Computed values

RbAc2NpO6(O2) in P2/m, No. 10 by r²SCAN => calculated minimum direct band gap with spin-orbit coupling 0.60 eV
Cs4Li2BiSb in P-6m2, No. 187 by r²SCAN+rVV10 => calculated minimum direct band gap with spin-orbit coupling 0.44 eV
MgSb2F8 in C2/m, No. 12 by r²SCAN+rVV10 => calculated minimum direct band gap with spin-orbit coupling 4.40 eV
K4Sn9 in P2_1/c, No. 14 by r²SCAN => calculated minimum direct band gap with spin-orbit coupling 1.52 eV
C4H10O2SSn in Pnma, No. 62 by r²SCAN+rVV10 => calculated minimum direct band gap with spin-orbit coupling 4.37 eV
LiTl2LaCl6 in P2_1/c, No. 14 by r²SCAN+rVV10 => calculated minimum direct band gap with spin-orbit coupling 4.28 eV
SbOF3 in P2_12_12_1, No. 19 by r²SCAN => calculated minimum direct band gap with spin-orbit coupling 3.03 eV
C20H16F8I4O4 in P-1 by r²SCAN+rVV10 => calculated minimum direct band gap with spin-orbit coupling 3.75 eV